Simulation summary

Crystal, Symmetry, Theory, Result
Cd2GaTe2Br3, P3m1, r2SCAN meta-GGA, unit cell volume (8 atoms) 252.0 Å³
2H-NbSe2, P63/mmc, GFN1-xTB (tight binding), volume of the conventional unit cell (Z = 2) 106.6 Å³
GeCSe4, C2/m, DFT (PBEsol), unit cell volume (Z = 4) 633.7 Å³
cubic double perovskite Sr2AlTaO6, -, r2SCAN meta-GGA, unit cell volume 472.4 Å³; number of atoms in the cell 40; volume per atom 11.81 Å³
Pb3Si, P-4m2, DFT (PBEsol), unit-cell volume (4 atoms) 140.4 Å³; volume per atom 35.11 Å³
ScGa7P8, F-43m, r²SCANh, unit cell volume (64 atoms) 1341 Å³; volume per atom 20.95 Å³
SrPbS2, R-3m, r2SCAN meta-GGA, "unit cell volume (hexagonal axes, 12 atoms) 327.6 Å³"
SnB2O3Br2, P31m, rVV10, unit cell volume (8 atoms) 135.3 Å³; volume per atom 16.91 Å³
LiO2, Pbca, DFT (PBEsol), cell volume V 226.1 Å³; number of formula units Z 8; volume per atom 9.423 Å³
SnCdO2, P4mm, rev-vdW-DF2, unit-cell volume 225.6 Å³; number of formula units Z 3; volume per atom 18.80 Å³
MgHfIrAl, F-43m, DFT-LDA, unit cell volume 251.5 Å³; number of formula units Z 4; volume per atom 15.72 Å³
Hg2ZnSe3, P3m1, HSE06 hybrid DFT, cell volume 163.5 Å³; number of formula units Z 1